DFT results

ReCr₂O₆ (P4₂/mnm)
functional: PBE+U
magnetic moment: 7.00 μB per formula unit

Cr₃Ni₃C₂N₂ (Cm)
functional: PBEsol
remark: another spin order may be lower
magnetic moment: 0.60 μB per formula unit

Cu2SiO5 (P4/nmm)
functional: r2SCAN
magnetic moment: 0.00 μB per formula unit

CsRb₃Cu₂O₄ (Amm2)
functional: HSE06
remark: another spin order may be lower
magnetic moment: 2.0 μB per formula unit

RbFeRhF₆ (Imma)
functional: PBE+U
magnetic moment: 0.00 μB per formula unit

MgPoF₆ (R3̄)
functional: r2SCAN
magnetic moment: 0.00 μB per formula unit

LiRuGe (P4/nmm)
functional: PBE
magnetic moment: 0.28 μB per formula unit

Re₂FeAl (Pmmm)
functional: PBEsol
remark: doubtful; another spin order may be lower
magnetic moment: 0.88 μB per formula unit

TaVPd10 (C2/m)
functional: PBEsol
remark: another spin order may be lower
magnetic moment: 1.00 μB per formula unit

NbMnCo (Imma)
functional: r2SCAN
magnetic moment: 0.00 μB per formula unit

NpSb (P4/mmm)
functional: mBEEF
magnetic moment: 4.65 μB per formula unit

K₃Ag₃P₂ (R3̄m)
functional: HSEsol
magnetic moment: 0.00 μB per formula unit

Sr₂Ca₇(O₂)(OH)₁₆ (C2/m)
functional: r2SCAN
magnetic moment: 0.00 μB per formula unit

W₁₅Ru₄₈Ir (Fmm2)
functional: r2SCAN
magnetic moment: 0.00 μB per formula unit

TiBe₁₆Si₁₅As₃₂ (I4̄)
functional: HSEsol
magnetic moment: 0.00 μB per formula unit

ZrVN₂ (P4/mmm)
functional: PBEsol
remark: another spin order may be lower
magnetic moment: 0.83 μB per formula unit

RuInF₆ (R3̄m)
functional: PBEsol
remark: not the ground state
magnetic moment: 3.00 μB per formula unit

Rb₂NaHoF₆ (I4/m)
functional: r2SCAN
remark: 4f moments left out
magnetic moment: 0.00 μB per formula unit

CaV₂S₄ (Pnma)
functional: PBEsol
remark: another spin order may be lower
magnetic moment: 3.98 μB per formula unit

La2Ni5B4 (C2/m)
functional: PBE
magnetic moment: 0.00 μB per formula unit

Rb2MgGeCl6 (P21)
functional: r²SCAN+rVV10
magnetic moment: 0.00 μB per formula unit

Ca₃PbSe₄ (R3̄m)
functional: HSE06
magnetic moment: 0.00 μB per formula unit

Ni₆GeB₂ (Immm)
functional: r2SCAN
magnetic moment: 0.00 μB per formula unit

LiFePO₄ (Pnma)
functional: HSE03
remark: not the ground state
magnetic moment: 4.00 μB per formula unit